First-principles data

BaSrZn3 (space group Cmcm) by r2SCAN+rVV10 -> abs. cross section per particle volume (small sphere in water, 400–700 nm) 43 μm²/μm³, abs. cross section per particle volume (small sphere in water, 700–1350 nm) 5.7 μm²/μm³